Crystal  Space group  Method  Remark  Pugh's ratio B/G  Longitudinal speed of sound [km/s]  Transverse acoustic velocity [km/s]  Debye sound velocity vD [km/s]  Debye temperature TD [K]  Theoretical minimum κL [W/m-K]
Hg4MgS5  I-4m2  r2SCAN+rVV10  -  4.29  3.50  1.48  1.67  170  0.42
Sr4YTe5  I4/m  r2SCAN+rVV10  metallic, and in good metals electrons carry most of the heat  1.63  3.85  2.24  2.48  226  0.43
Ge3Sb4O12  I-43d  r2SCAN  -  0.97  4.13  2.72  2.97  355  0.86
BiSn2In  Pmmn  r2SCAN+rVV10  metallic, and in good metals electrons carry most of the heat  2.20  3.24  1.72  1.92  188  0.40
Sn2Ru2BaB  P4/mmm  r2SCAN  metallic, and in good metals electrons carry most of the heat  1.30  4.38  2.70  2.98  324  0.73
C8H7NdO9  P-1  r2SCAN+rVV10  -  1.83  5.00  2.81  3.13  440  1.3
Mg2FeCoGe2  Ibam  r2SCAN  metallic, and in good metals electrons carry most of the heat  1.65  5.27  3.05  3.39  400  1.0
Ti3PdN  I4/mcm  r2SCAN  metallic, and in good metals electrons carry most of the heat  2.06  7.08  3.85  4.29  534  1.4
Al4Au4Sr  I4/m  r2SCAN  metallic, and in good metals electrons carry most of the heat  2.39  4.04  2.09  2.34  254  0.61
RhNbTa6  Amm2  r2SCAN  metallic, and in good metals electrons carry most of the heat  2.70  4.57  2.27  2.55  293  0.76
CuPtSr6  P-31c  r2SCAN  metallic, and in good metals electrons carry most of the heat  1.82  2.89  1.63  1.81  153  0.28
Bi4In4Sr3  Immm  r2SCAN+rVV10  metallic, and in good metals electrons carry most of the heat  3.62  2.67  1.20  1.35  126  0.27
Ag7YF12  P-1  r2SCAN  -  3.09  2.65  1.26  1.42  169  0.46
In2CaAs2  R-3m  r2SCAN+rVV10  -  1.62  4.37  2.54  2.82  282  0.59
In2Ti3Hf3  Pmmm  r2SCAN  metallic, and in good metals electrons carry most of the heat  1.86  4.29  2.40  2.67  293  0.69
Y4SiSe3  I4/mmm  r2SCAN  metallic, and in good metals electrons carry most of the heat  1.55  5.26  3.09  3.43  353  0.76